Simulation summary

Formula & Space group & Method & Result \\
\hline
Ca5LaPt6 & Cmmm & r2SCAN meta-GGA & 5d orbital population per La atom (occupied states) 2.3; occupied La 5d band center relative to the Fermi level -3.23 eV; 4f orbital population per La atom (occupied states) 0.2; occupied La 4f band center relative to the Fermi level -2.52 eV; 5d orbital population per Pt atom (occupied states) 9.4; occupied Pt 5d band center relative to the Fermi level -2.79 eV \\
Ni15MnSb4 & P4/mmm, #123 & r2SCAN meta-GGA & 3d orbital population per Mn atom (occupied states) 5.6; occupied Mn 3d band center relative to the Fermi level -2.81 eV; 3d orbital population per Ni atom (occupied states) 8.9; occupied Ni 3d band center relative to the Fermi level -2.11 eV; 5s orbital population per Sb atom (occupied states) 1.6; occupied Sb 5s band center relative to the Fermi level -11.11 eV \\
corundum-type cobaltic oxide & - & r2SCAN+U & 3d orbital population per Co atom (occupied states) 7.2; occupied Co 3d band centre relative to the VBM -1.99 eV; 2p orbital population per O atom (occupied states) 5.0; occupied O 2p band centre relative to the VBM -3.63 eV \\
Nb9Te2S3 & P21/m & r2SCAN meta-GGA & 3p orbital population per S atom (occupied states) 4.3; occupied S 3p band center relative to the Fermi level -5.79 eV \\
IrFe14Mn & Cmmm, #65 & r2SCAN meta-GGA & 3d orbital population per Mn atom (occupied states) 5.8; occupied Mn 3d band center relative to the Fermi level -2.13 eV; 3d orbital population per Fe atom (occupied states) 6.7; occupied Fe 3d band center relative to the Fermi level -2.43 eV; 5d orbital population per Ir atom (occupied states) 8.1; occupied Ir 5d band center relative to the Fermi level -3.33 eV \\
ULi2K2Te4 & C2/m, #12 & r2SCAN+rVV10 & 3p orbital population per K atom (occupied states) 6.0; occupied K 3p band centre relative to the VBM -13.99 eV; 6d orbital population per U atom (occupied states) 2.4; 5f orbital population per U atom (occupied states) 2.9; occupied U 5f band centre relative to the VBM -0.52 eV; 5s orbital population per Te atom (occupied states) 1.7 \\
Sn2Rh3La & Imma, #74 & r2SCAN meta-GGA & 5d orbital population per La atom (occupied states) 1.9; occupied La 5d band center relative to the Fermi level -2.59 eV; 4f orbital population per La atom (occupied states) 0.2; occupied La 4f band center relative to the Fermi level -1.89 eV; 4d orbital population per Rh atom (occupied states) 8.5; occupied Rh 4d band center relative to the Fermi level -2.41 eV \\
TaNpCa2N5 & Cmc2_1, #36 & r2SCAN meta-GGA & 2p orbital population per N atom (occupied states) 4.1; occupied N 2p band centre relative to the VBM -2.09 eV \\
FeCeSb2 & C2/m, #12 & r2SCAN meta-GGA & 5s orbital population per Sb atom (occupied states) 1.6; occupied Sb 5s band center relative to the Fermi level -9.54 eV; 5p orbital population per Sb atom (occupied states) 3.6; occupied Sb 5p band center relative to the Fermi level -2.95 eV \\
SnGaCaSr & Amm2, #38 & r2SCAN meta-GGA & 5p orbital population per Sn atom (occupied states) 3.6; occupied Sn 5p band center relative to the Fermi level -1.73 eV \\
InPd8Ge2 & C2/m, #12 & r2SCAN meta-GGA & 4d orbital population per Pd atom (occupied states) 9.3; occupied Pd 4d band center relative to the Fermi level -2.87 eV; 5s orbital population per In atom (occupied states) 1.2; occupied In 5s band center relative to the Fermi level -6.18 eV; 5p orbital population per In atom (occupied states) 2.0; occupied In 5p band center relative to the Fermi level -3.41 eV \\
GaNi16Sr2 & R3m, #160 & r2SCAN meta-GGA & 3d orbital population per Ni atom (occupied states) 8.9; occupied Ni 3d band center relative to the Fermi level -2.03 eV; 4s orbital population per Ga atom (occupied states) 1.4; occupied Ga 4s band center relative to the Fermi level -7.64 eV; 4p orbital population per Ga atom (occupied states) 2.6; occupied Ga 4p band center relative to the Fermi level -4.49 eV \\
PtMnSbO6 & Pc, #7 & r2SCAN+U & 5p orbital population per Sb atom (occupied states) 1.0; occupied Sb 5p band centre relative to the VBM -6.24 eV; 2p orbital population per O atom (occupied states) 5.0; occupied O 2p band centre relative to the VBM -4.26 eV \\
C8H12ClN3O & P-1, #2 & r2SCAN+rVV10 & 2p orbital population per C atom (occupied states) 2.7; occupied C 2p band centre relative to the VBM -5.24 eV; 1s orbital population per H atom (occupied states) 0.6; occupied H 1s band centre relative to the VBM -6.57 eV; 2p orbital population per O atom (occupied states) 4.2; occupied O 2p band centre relative to the VBM -4.71 eV \\
half-Heusler PdYSb & - & r2SCAN meta-GGA & 4d orbital population per Y atom (occupied states) 2.0; occupied Y 4d band centre relative to the VBM -2.91 eV; 4d orbital population per Pd atom (occupied states) 9.3; occupied Pd 4d band centre relative to the VBM -3.83 eV; 5s orbital population per Sb atom (occupied states) 1.5; occupied Sb 5s band centre relative to the VBM -10.09 eV \\
FeP5O15 & P2_1/m, #11 & r2SCAN+U+rVV10 & 3d orbital population per Fe atom (occupied states) 5.6; occupied Fe 3d band centre relative to the VBM -5.40 eV; 3p orbital population per P atom (occupied states) 1.1; occupied P 3p band centre relative to the VBM -5.77 eV; 2p orbital population per O atom (occupied states) 4.9; occupied O 2p band centre relative to the VBM -2.92 eV \\
YbB4O7 & Pmn21 & r2SCAN meta-GGA & 2p orbital population per O atom (occupied states) 3.9; occupied O 2p band centre relative to the VBM -7.93 eV \\
Sn2InIr & Cmcm, #63 & r2SCAN meta-GGA & 5d orbital population per Ir atom (occupied states) 8.1; occupied Ir 5d band center relative to the Fermi level -3.33 eV; 5s orbital population per In atom (occupied states) 1.3; occupied In 5s band center relative to the Fermi level -5.57 eV; 5p orbital population per In atom (occupied states) 1.8; occupied In 5p band center relative to the Fermi level -4.73 eV \\
triiron aluminide (Fe3Al) & P4/mmm, #123 & r2SCAN meta-GGA & 3d orbital population per Fe atom (occupied states) 6.8; occupied Fe 3d band center relative to the Fermi level -2.59 eV; 3p orbital population per Al atom (occupied states) 2.6; occupied Al 3p band center relative to the Fermi level -3.93 eV \\
MnBe2SrF8 & C2/m, #12 & r2SCAN+U & 3d orbital population per Mn atom (occupied states) 5.1; occupied Mn 3d band centre relative to the VBM -1.65 eV; 2p orbital population per F atom (occupied states) 5.7; occupied F 2p band centre relative to the VBM -4.38 eV \\
PdAg6F8 & P-31m, #162 & r2SCAN meta-GGA & 4d orbital population per Ag atom (occupied states) 9.9; occupied Ag 4d band centre relative to the VBM -1.25 eV; 4d orbital population per Pd atom (occupied states) 8.4; occupied Pd 4d band centre relative to the VBM -1.96 eV; 2p orbital population per F atom (occupied states) 5.7; occupied F 2p band centre relative to the VBM -3.73 eV \\
Au2AgCa & P4/mmm, #123 & r2SCAN meta-GGA & 4d orbital population per Ag atom (occupied states) 9.9; occupied Ag 4d band center relative to the Fermi level -4.58 eV; 5d orbital population per Au atom (occupied states) 9.8; occupied Au 5d band center relative to the Fermi level -4.29 eV \\
CuAsSe2 & Pna21 & r2SCAN meta-GGA & 3d orbital population per Cu atom (occupied states) 9.7; occupied Cu 3d band centre relative to the VBM -2.19 eV; 4s orbital population per As atom (occupied states) 1.9; occupied As 4s band centre relative to the VBM -10.91 eV; 4p orbital population per As atom (occupied states) 2.8; 4p orbital population per Se atom (occupied states) 4.5 \\
Al2Pt5Ge & Pbam, #55 & r2SCAN meta-GGA & 5d orbital population per Pt atom (occupied states) 9.0; occupied Pt 5d band center relative to the Fermi level -4.17 eV; 3p orbital population per Al atom (occupied states) 2.1; occupied Al 3p band center relative to the Fermi level -5.28 eV; 4s orbital population per Ge atom (occupied states) 1.3; occupied Ge 4s band center relative to the Fermi level -10.53 eV \\
PtBaLi2Cl8 & P-1, #2 & r2SCAN+rVV10 & 5p orbital population per Ba atom (occupied states) 6.0; occupied Ba 5p band centre relative to the VBM -11.50 eV; 5d orbital population per Pt atom (occupied states) 8.0; occupied Pt 5d band centre relative to the VBM -3.73 eV; 3p orbital population per Cl atom (occupied states) 5.5; occupied Cl 3p band centre relative to the VBM -1.97 eV \\
SnMg7 & I4/mmm, #139 & r2SCAN meta-GGA & 5s orbital population per Sn atom (occupied states) 1.8; occupied Sn 5s band center relative to the Fermi level -7.55 eV; 5p orbital population per Sn atom (occupied states) 4.2; occupied Sn 5p band center relative to the Fermi level -2.82 eV \\
MoNi3Te4 & P-43m, #215 & r2SCAN meta-GGA & 5p orbital population per Te atom (occupied states) 4.3; occupied Te 5p band center relative to the Fermi level -3.60 eV \\
AgLuFr2Br6 & Fm-3m, #225 & r2SCAN+rVV10 & 4d orbital population per Ag atom (occupied states) 9.9; occupied Ag 4d band centre relative to the VBM -1.89 eV; 5d orbital population per Lu atom (occupied states) 1.8; 4f orbital population per Lu atom (occupied states) 14; occupied Lu 4f band centre relative to the VBM -3.87 eV; 4p orbital population per Br atom (occupied states) 5.5 \\
PuErI6 & R-3, #148 & r2SCAN+rVV10 & 5d orbital population per Er atom (occupied states) 1.8; 6d orbital population per Pu atom (occupied states) 2.0; 5f orbital population per Pu atom (occupied states) 5.3; occupied Pu 5f band centre relative to the VBM -0.57 eV; 5p orbital population per I atom (occupied states) 5.2; occupied I 5p band centre relative to the VBM -1.90 eV \\
Sc2FeRu5Si2 & P4/mbm & r2SCAN meta-GGA & 3d orbital population per Sc atom (occupied states) 1.7; occupied Sc 3d band center relative to the Fermi level -2.13 eV; 3d orbital population per Fe atom (occupied states) 6.4; occupied Fe 3d band center relative to the Fermi level -3.34 eV; 4d orbital population per Ru atom (occupied states) 7.5; occupied Ru 4d band center relative to the Fermi level -2.40 eV \\
CrCaTlF6 & Imma, #74 & r2SCAN+U & 2p orbital population per F atom (occupied states) 5.7; occupied F 2p band centre relative to the VBM -3.67 eV \\
Cu7P12S9Br7 & P6_3mc, #186 & r2SCAN meta-GGA & 3d orbital population per Cu atom (occupied states) 9.7; occupied Cu 3d band centre relative to the VBM -1.86 eV; 3p orbital population per P atom (occupied states) 3.2; 3p orbital population per S atom (occupied states) 4.2; 4p orbital population per Br atom (occupied states) 5.6; occupied Br 4p band centre relative to the VBM -2.76 eV \\